First-principles data

orthorhombic LaLuO₃ | DFT-PBE | cell volume V (20 atoms): 298.4 Å³
Pt₈In₂As in P4/mmm, tetragonal | DFT (r2SCAN) | cell volume V: 179.6 Å³ | number of atoms in the cell: 11 | volume per atom: 16.33 Å³
Sn₂TaSe₄Te₂ in C2/m, monoclinic | r2SCAN+D3(BJ) | cell volume V: 497.8 Å³ | number of formula units Z: 2 | volume per atom: 27.65 Å³
BaDy₂NiO₅ in Immm, orthorhombic | r2SCAN+U | cell volume V (18 atoms): 245.7 Å³
Ir₂ZnGe in P4/mmm, tetragonal | rev-vdW-DF2 | cell volume V: 56.37 Å³ | number of formula units Z: 1
LiLaPH in P4/nmm | DFT (r2SCAN) | cell volume V: 135.0 Å³ | number of formula units Z: 2
Na₆OTe₂ in P3̄m1, trigonal | r2SCAN+D3(BJ)-ATM | cell volume V: 203.8 Å³ | number of formula units Z: 1
Ba₂CuCo₂O₅ in Immm, orthorhombic | PBE+U | cell volume V (Z = 2): 284.2 Å³
MgCdO₂ in R3̄m, rhombohedral | DFT (r2SCAN) | cell volume V (hexagonal axes): 134.2 Å³ | number of formula units Z: 3 | volume per atom: 11.18 Å³
TaAlSi in Cmcm | DFT (r2SCAN) | cell volume V (Z = 4): 183.0 Å³
Sr₈Ag₂P in C2/m, monoclinic | r2SCAN+rVV10 | cell volume V: 979.7 Å³ | number of atoms in the cell: 22 | volume per atom: 44.53 Å³
Ga6SbAs5 in Cm | hybrid DFT (HSE06) | cell volume V (Z = 2): 581.2 Å³ | volume per atom: 24.22 Å³
Pd₂Se₃Cl in P1̄, triclinic | r2SCAN+rVV10 | cell volume V: 265.0 Å³ | number of formula units Z: 2
Ba₅Sr₂O₅(O₂)₂ in I4/mmm, tetragonal | DFT (r2SCAN) | cell volume V (32 atoms): 596.5 Å³ | volume per atom: 18.64 Å³
Ta2Ni8Cu2Zn5Al3 in P-6m2 | DFT (r2SCAN) | cell volume V (Z = 1): 254.8 Å³
AcF₂I in P3̄m1, trigonal | rVV10 | cell volume V (8 atoms): 195.1 Å³ | volume per atom: 24.39 Å³